When monoclinic TeSe in C2 is calculated with PET-OMAD-S (machine-learned potential), the volume of the unit cell is 333.5 Å³ and the number of atoms in the cell is 12.
We ran PET-MAD-S 1.6 (machine-learned potential) on monoclinic Sc5SiSeS3 in Cm and found that its volume of the unit cell (Z = 2) is 377.6 Å³.
When cubic Sc2AlHg in Fm-3m is calculated with DFT (LDA), the cell volume V is 310.8 Å³ and the number of formula units Z is 4.
When cubic ordered NaBr0.75Cl0.25 in Pm-3m is calculated with BLYP, the volume of the unit cell (8 atoms) is 223.2 Å³.
We ran DFT-r2SCAN on CuAu6Zn2 in P42/mnm and found that its volume of the conventional unit cell is 288.4 Å³, its number of formula units Z is 2 and its volume per atom is 16.02 Å³.
We ran DFT-r2SCAN on monoclinic Sm2Pd4Ga3 in C2/m and found that its unit cell volume (18 atoms) is 331.0 Å³.
When rhombohedral Mn3O2Cl2 in R-3m is calculated with r2SCAN+rVV10, the unit cell volume (hexagonal axes) is 311.8 Å³, the number of formula units Z is 3 and the volume per atom is 14.85 Å³.
We ran DFT-PBEsol on BeCdHg3S5 in P1 and found that its unit cell volume is 224.4 Å³ and its number of formula units Z is 1.
We ran DFT-r2SCAN on monoclinic Sc3Ta2NbC6 in C2/m and found that its unit-cell volume (Z = 2) is 281.3 Å³.
When trigonal Ga2AlAs3 in P3m1 is calculated with DFT-PBEsol, the unit-cell volume is 136.7 Å³ and the number of atoms in the cell is 6.
When Li2RbBiI6 in Fm-3m is calculated with DFT-PBEsol, the cell volume is 2070 Å³ and the number of atoms in the cell is 40.
When AlN in Fm-3m is calculated with DFT (LDA), the volume of the conventional unit cell is 64.17 Å³, the number of formula units Z is 4 and the volume per atom is 8.021 Å³.